## potassium nickel beryllium arsenide KNi₄Be₂As₂ (I4/mmm, No. 139)
r2SCAN meta-GGA results
unit cell volume (Z = 2): 263.5 Å³

## lithium scandium silicide LiSc₄Si₃ (P-31m, No. 162)
DFT (PBE) results
unit cell volume: 305.6 Å³
number of atoms in the cell: 16
volume per atom: 19.10 Å³

## platinum telluride Pt₂Te₃ (R-3m, No. 166)
rev-vdW-DF2 results
unit cell volume (hexagonal axes, Z = 6): 726.3 Å³
volume per atom: 24.21 Å³

## LiNbCl6 (R-3)
DFT (PBEsol) results
unit cell volume (hexagonal axes, Z = 3): 556.7 Å³

## intermetallic CaRh₃Ga₂ (P6/mmm, No. 191)
r²SCAN+SOC results
unit cell volume (6 atoms): 102.6 Å³

## MgBeSi₂As₄ (I-42m, No. 121)
r2SCAN meta-GGA results
unit cell volume: 336.0 Å³
number of atoms in the cell: 16

## Ba4Bi3 (I-43d)
DFT (PBEsol) results
unit cell volume (28 atoms): 1152 Å³

## nickel scandium oxide NiSc₂O₄ (I4/mmm, No. 139)
DFT (PBEsol) results
remark: doubtful
unit cell volume: 145.5 Å³
number of formula units Z: 2

## defect chalcopyrite cadmium indium telluride
r2SCAN meta-GGA results
unit cell volume (Z = 2): 509.0 Å³

## Sn4S2SeTe (I-4m2)
DFT (PBE) results
unit cell volume: 445.8 Å³
number of formula units Z: 2

## lutetium gold germanide LuAuGe (F-43m, No. 216)
r2SCAN meta-GGA results
unit cell volume (12 atoms): 261.7 Å³

## barium gadolinium indium telluride Ba₂GdInTe₅ (Cmc2₁, No. 36)
HSE06 hybrid DFT results
unit cell volume: 1338 Å³
number of formula units Z: 4
volume per atom: 37.17 Å³

## rhenium triboride (ReB₃) (R-3m, No. 166)
TM results
unit cell volume (hexagonal axes, Z = 6): 215.6 Å³

## magnesium nickel manganese oxide MgNiMn₃O₈ (R-3m, No. 166)
r²SCAN+U results
unit cell volume (hexagonal axes, 39 atoms): 419.2 Å³

## lutetium rhodium germanide LuRhGe (Pnma, No. 62)
r2SCAN meta-GGA results
unit cell volume (Z = 4): 213.5 Å³
volume per atom: 17.79 Å³

## magnesium gold indium sulfide Mg₂AuInS₄ (Pmn2₁, No. 31)
r2SCAN meta-GGA results
unit cell volume (16 atoms): 375.2 Å³

## tantalum iridium ruthenium germanide Ta₂Ir₅RuGe₄ (I4/mmm, No. 139)
r2SCAN meta-GGA results
unit cell volume (24 atoms): 350.8 Å³
volume per atom: 14.62 Å³

## hafnium vanadium carbide HfV₂C₃ (C2/m, No. 12)
SevenNet-l3i5 (machine-learned potential) results
unit cell volume (24 atoms): 243.5 Å³

## zinc gallium germanide Zn₂GaGe (Pmma, No. 51)
r2SCAN meta-GGA results
remark: doubtful: it relaxed to a cell whose proportions differ from the given one's by over 8%
unit cell volume: 134.9 Å³
number of formula units Z: 2

## rubidium gadolinium copper selenide RbGd₂CuSe₄ (Cmcm, No. 63)
PBE+U results
unit cell volume (Z = 4): 880.3 Å³

## alpha-titanium
LAK results
unit cell volume (2 atoms): 36.10 Å³
volume per atom: 18.05 Å³

## B2 TiCo (Pm-3m)
EAM (force field) results
unit cell volume: 28.36 Å³
number of atoms in the cell: 2

## wurtzite aluminum antimonide
r2SCAN meta-GGA results
unit cell volume: 118.2 Å³
number of atoms in the cell: 4

## magnesium thioaluminate (MgAl₂S₄) (R-3m, No. 166)
PET-MAD-S 1.6+D3(BJ) (machine-learned potential) results
unit cell volume (hexagonal axes, 21 atoms): 426.0 Å³
volume per atom: 20.28 Å³